Simulation summary

## CoAl3 intermetallic (Pnma)
r2SCAN results
net moment per formula unit: 0.00 μB

## Ni3IrAs3Se5 (P1)
OFR2 results
net moment: 0.00 μB/formula unit